Within r2SCAN meta-GGA, Ca2PtGe2Si (Fmmm) is found to have a unit cell volume (Z = 8) of 1037 Å³ and a volume per atom of 21.61 Å³.
Within optB88-vdW, ScTaTi2P2 (I4mm) is found to have a unit-cell volume (Z = 2) of 188.6 Å³ and a volume per atom of 15.72 Å³.
Within DFT (PBEsol), trigonal B4N2PAs (No. 156) is found to have a unit cell volume of 73.04 Å³, a number of atoms in the cell of 8 and a volume per atom of 9.130 Å³.
Within DFT (PBE), Ag6STeBr2 (C2) is found to have a unit cell volume of 508.9 Å³ and a number of atoms in the cell of 20.
Within DFT (PBEsol), rock-salt SnAs is found to have a conventional cell volume (Z = 4) of 187.0 Å³.
Within DFT (PBE), tetragonal calcium platinum cadmium hydride CaPt2CdH (No. 123) is found to have a unit cell volume of 81.70 Å³ and a number of formula units Z of 1.
rhombohedral calcium hafnium hydride CaHfH6 (No. 166) was studied in r2SCAN meta-GGA, where its cell volume (hexagonal axes) equals 180.8 Å³ and its number of atoms in the cell equals 24.
Within PET-MAD-S 1.6 (machine-learned potential), Sc3Sb2Te (P63/mmc) is found to have a unit cell volume of 308.3 Å³, a number of atoms in the cell of 12 and a volume per atom of 25.69 Å³.
tetragonal indium aluminum arsenide InAl2As3 (No. 119) was studied in DFT (PBEsol), where its conventional cell volume equals 294.6 Å³ and its number of atoms in the cell equals 12.
orthorhombic Cu2SnS2Se (No. 36) was studied in r2SCAN+SOC, where its unit cell volume (24 atoms) equals 504.9 Å³.
orthorhombic GeSiO4 (No. 65) was studied in DFT (PBEsol), where its unit cell volume equals 104.4 Å³ and its number of formula units Z equals 2.
tetragonal ZrNb2CN2 (No. 107) was studied in PET-MAD-S 1.6 (machine-learned potential), where its unit-cell volume (12 atoms) equals 138.7 Å³.